{"compound": "Cr3Ni3C(110) slab", "space_group": "Fd-3m", "method": "r2SCAN meta-GGA", "specific surface energy [J m⁻²]": 2.4}
{"compound": "bixbyite In2O3(111) slab", "space_group": "Ia-3", "method": "r²SCAN+rVV10", "specific surface energy [J m⁻²]": 1.2}
{"compound": "Mg5P8(010) slab", "space_group": "C2/m", "method": "r2SCAN meta-GGA", "specific surface energy [J m⁻²]": 0.6}
{"compound": "HfGeI6(2-1-19) slab", "space_group": "R3", "method": "r2SCAN meta-GGA", "specific surface energy [J m⁻²]": 0.1}
{"compound": "InGa2P2Sb", "space_group": "Imm2", "system": "(100) surface, 8.1 Å film", "method": "SevenNet-0 (machine-learned potential)", "specific surface energy [J m⁻²]": 0.4}
{"compound": "LiBaP(11-20) slab", "space_group": "P-6m2", "system": "4.4 Å film", "method": "DFT (PBEsol)", "specific surface energy [J m⁻²]": 0.5}
{"compound": "Hf2CuGe2(010) slab", "space_group": "C2/m", "system": "5.7 Å film", "method": "r2SCAN meta-GGA", "specific surface energy [J m⁻²]": 2.1}
{"compound": "TiNbFe4(110) slab", "space_group": "F-43m", "system": "half a plane of Fe termination above TiNbFe2", "method": "r2SCAN meta-GGA", "specific surface energy [J m⁻²]": 2.7}
{"compound": "BaMgS2(001) slab", "space_group": "Pnma", "system": "20.7 Å film", "method": "DFT (PBEsol)", "specific surface energy [J m⁻²]": 0.6}
{"compound": "ordered NiGe0.125Si0.875(110) slab", "space_group": "P-1", "system": "no spin", "method": "r2SCAN meta-GGA", "specific surface energy [J m⁻²]": 1.9}
{"compound": "Mg3Y2Au4", "space_group": "P-3m1", "system": "(11-20) surface, 9.5 Å film", "method": "r²SCAN+SOC", "remark": "doubtful: it includes the strain energy of another functional's geometry", "specific surface energy [J m⁻²]": 1.1}
{"compound": "TiFe14Al", "space_group": "Cmmm", "system": "(010) surface", "method": "r2SCAN meta-GGA", "specific surface energy [J m⁻²]": 2.4}
{"compound": "Ag2InSnS4(010) slab", "space_group": "Pmn21", "system": "2 S termination above 2 Ag", "method": "r²SCAN+rVV10", "specific surface energy [J m⁻²]": 0.3}
{"compound": "SrAuP(11-20) slab", "space_group": "P63/mmc", "system": "8.6 Å film", "method": "DFT-LDA", "remark": "doubtful: it includes the strain energy of another functional's geometry", "specific surface energy [J m⁻²]": 1.0}
{"compound": "WPd4Au", "space_group": "Pmmm", "system": "(110) surface, 9.1 Å film", "method": "SevenNet-0 (machine-learned potential)", "specific surface energy [J m⁻²]": 1.4}
{"compound": "Ca4RuO6(11-20) slab", "space_group": "R-3c", "method": "r2SCAN meta-GGA", "specific surface energy [J m⁻²]": 1.0}
{"compound": "CaCdPH(11-20) slab", "space_group": "P63mc", "system": "6.3 Å film", "method": "HISS", "remark": "doubtful: it includes the strain energy of another functional's geometry", "specific surface energy [J m⁻²]": 0.8}
{"compound": "wolframite-type MgWO4", "space_group": "P2/c", "system": "(010) surface, ending in 2 O over Mg", "method": "r2SCAN meta-GGA", "specific surface energy [J m⁻²]": 0.7}
{"compound": "Lu5Ga3(11-22) slab", "space_group": "P63/mcm", "method": "r2SCAN meta-GGA", "specific surface energy [J m⁻²]": 1.2}
{"compound": "BaLaYHfO6(010) slab", "space_group": "P21", "method": "r2SCAN meta-GGA", "specific surface energy [J m⁻²]": 1.3}
{"compound": "InRhS3(110) slab", "space_group": "I41/amd", "method": "r2SCAN meta-GGA", "specific surface energy [J m⁻²]": 0.7}
{"compound": "AgCu2PS4(101) slab", "space_group": "I-42m", "method": "r2SCAN meta-GGA", "specific surface energy [J m⁻²]": 0.4}
{"compound": "6H-ZnS(11-20) slab", "system": "ZnS termination above ZnS", "method": "r2SCAN meta-GGA", "specific surface energy [J m⁻²]": 0.5}
{"compound": "perovskite BiRhO3(010) slab", "system": "half a plane of BiO termination above O", "method": "r2SCAN meta-GGA", "specific surface energy [J m⁻²]": 1.5}